When SrPd$_{2}$P$_{4}$ (space group I4/mmm, no. 139) is calculated with r²SCAN, the volume of the unit cell is 271.4 Å³ and the number of formula units Z is 2.
When BaHAt (space group Pnma, no. 62) is calculated with r2SCAN+rVV10, the volume of the unit cell is 384.4 Å³, the number of atoms in the cell is 12 and the volume per atom is 32.03 Å³.
We ran HSE06 on PbTcO$_{3}$ (space group Imma, no. 74) and found that its volume of the unit cell is 250.4 Å³ and its number of atoms in the cell is 20.
When Ca$_{2}$PbCl$_{6}$ (space group P-31m, no. 162) is calculated with PET-OMAD-S+D3(BJ) (machine-learned potential), the volume of the unit cell is 241.5 Å³, the number of atoms in the cell is 9 and the volume per atom is 26.84 Å³.
We ran r2SCAN+rVV10 on K$_{2}$MgGeTe$_{4}$ (space group I-42m, no. 121) and found that its volume of the unit cell (16 atoms) is 520.8 Å³.
We ran HSE06 on GaAl3P3Bi (space group R3m) and found that its volume of the unit cell (hexagonal axes) is 550.3 Å³ and its number of atoms in the cell is 24.
When BaCaAg$_{2}$AsP (space group C2/m, no. 12) is calculated with PET-MAD-S 1.6 (machine-learned potential), the volume of the unit cell is 579.0 Å³ and the number of formula units Z is 4.
We ran vdW-DF3-opt2 on hexagonal La$_{2}$O$_{2}$S and found that its volume of the unit cell (Z = 1) is 97.60 Å³.
When Sr$_{4}$MgGa$_{3}$ (space group Pmm2, no. 25) is calculated with r²SCAN, the volume of the unit cell (Z = 1) is 266.2 Å³.
When ilmenite-type ZnSiO$_{3}$ is calculated with PBE, the volume of the unit cell (hexagonal axes) is 280.9 Å³ and the number of formula units Z is 6.
When MgNi$_{2}$In (space group P6$_{3}$/mmc, no. 194) is calculated with PBEsol, the volume of the unit cell is 118.8 Å³ and the number of atoms in the cell is 8.
When Ti$_{6}$CrNi$_{5}$ (space group Cmmm, no. 65) is calculated with MACE-MPA-0 (machine-learned potential), the volume of the unit cell is 328.3 Å³ and the number of atoms in the cell is 24.